First-principles data

Compound & Space group & Method & Reflectance (λ = 450 nm) [%] & Reflectance (λ = 550 nm) [%] & Reflectance (λ = 633 nm) [%] & Reflectance (λ = 650 nm) [%] \\
\hline
Ca2PdSn3 & Cm & r²SCAN & 55 & 54 & 55 & 55 \\
Cu6Zn2Sn & C2/m & r²SCAN & 63 & 69 & 74 & 75 \\
monoclinic BaGa$_2$Mg & P2$_1$/m, no. 11 & r²SCAN & 56 & 52 & 52 & 52 \\
tetragonal Be$_3$Pt$_4$Ta & P4/mmm, no. 123 & r²SCAN & 52 & 55 & 58 & 58 \\
tetragonal MgRhTi & P4/nmm, no. 129 & r²SCAN & 57 & 59 & 63 & 62 \\
monoclinic Ag$_3$Sn$_2$Sr$_2$ & C2/m, no. 12 & r²SCAN & 53 & 58 & 57 & 57 \\
orthorhombic GeIr$_2$Si & Pmn2$_1$, no. 31 & r²SCAN & 42 & 40 & 36 & 35 \\
tetragonal AgIn$_3$Pd$_4$Sr$_2$ & P-4m2, no. 115 & r²SCAN & 50 & 61 & 72 & 73 \\
tetragonal PYZr & I4/mmm, no. 139 & r²SCAN & 43 & 48 & 47 & 48 \\
monoclinic NiSi$_2$Zr$_2$ & C2/m, no. 12 & r²SCAN & 45 & 47 & 52 & 52 \\
Ni2GeP & Pnma & r²SCAN & 49 & 56 & 61 & 62 \\
CaIrSn & P4/nmm & r2SCAN+rVV10 & 38 & 45 & 50 & 51 \\
cubic CSc$_3$Zn & Pm-3m, no. 221 & r²SCAN & 56 & 51 & 40 & 39 \\
hexagonal Ir$_2$La$_3$Mg$_3$Pt & P-62m, no. 189 & r²SCAN & 53 & 53 & 54 & 55 \\
Fe3Ni & Pm-3n & r²SCAN & 60 & 60 & 63 & 64 \\
orthorhombic AlSe$_2$Y$_4$ & Cmcm, no. 63 & r2SCAN+rVV10 & 41 & 41 & 44 & 45 \\
tetragonal Ag$_5$Br$_8$Li & I-4, no. 82 & r2SCAN+rVV10 & 8 & 7 & 4 & 4 \\
monoclinic Ag$_4$Al$_3$ & C2/m, no. 12 & r²SCAN & 71 & 72 & 75 & 76 \\
Ca2Ni3Si2 & C2/m & r²SCAN & 42 & 47 & 50 & 50 \\
tetragonal Mo$_2$Ta$_3$Ti & P4/mmm, no. 123 & r²SCAN & 51 & 53 & 58 & 57 \\
monoclinic Ca$_2$Ga$_3$Ge & Cm, no. 8 & r²SCAN & 60 & 51 & 51 & 52 \\
orthorhombic B$_6$Nb$_2$Ta$_3$ & Cmmm, no. 65 & r²SCAN & 47 & 52 & 55 & 56 \\
orthorhombic AlGe & Cmc2$_1$, no. 36 & r²SCAN & 47 & 45 & 52 & 53 \\
perovskite-type BGdRh$_3$ & - & r²SCAN & 61 & 53 & 55 & 55 \\